DFT results

With GGA-PBEsol, we obtain for Pt$_5$Ni$_4$Au [P4/mmm, tetragonal] an enthalpy of formation of -0.05 eV atom⁻¹.

Calculations on Ca$_4$GaBi [C2/c, monoclinic] with r²SCAN yield a magnetic moment per atom of 0.17 μ_B/atom.

With r²SCAN, we obtain for PtAg$_2$Zn$_5$ [I4/mmm, tetragonal] a mean Bader charge on platinum atoms of -1.12 e, a mean Bader charge on silver atoms of -0.23 e and a mean Bader charge on zinc atoms of 0.32 e.

Calculations on TaWB [Cmcm, orthorhombic] with r²SCAN yield a second-order elastic constant C$_{11}$ of 536 GPa, a second-order elastic constant C$_{12}$ of 185 GPa, a second-order elastic constant C$_{13}$ of 188 GPa, a second-order elastic constant C$_{22}$ of 578 GPa, a second-order elastic constant C$_{23}$ of 179 GPa and a second-order elastic constant C$_{33}$ of 560 GPa.

With HISS, we obtain for HfS [I41md] a theoretical energy gap of 0.42 eV.

With DFT-LDA, we obtain for CuAu-ordered CuInS2 [P-4m2] a VRH shear modulus G of 28.14 GPa, an isotropic Young's modulus in the Voigt–Reuss–Hill (VRH) scheme of 75.99 GPa, an energy relative to the I-42d phase of 2.02 meV per atom, a Voigt-Reuss-Hill Poisson ratio ν$_{VRH}$ of 0.350, a longitudinal acoustic velocity (polycrystalline average) of 4.940 km/s and a transverse wave speed c$_T$ in a polycrystalline solid of 2.373 km/s.

Calculations on Ca$_5$Pb$_4$Al [P4/mmm, tetragonal] (at 0.5 gigapascals) with GGA-PBEsol yield an average volume per atom of 27.7 Å³ per atom.

Calculations on La$_5$Y$_3$S$_8$ [R-3m, rhombohedral] with r²SCAN yield an imaginary part of the interband dielectric function at 3 eV of 1.7 and an imaginary part of the interband dielectric function at 5 eV of 3.9.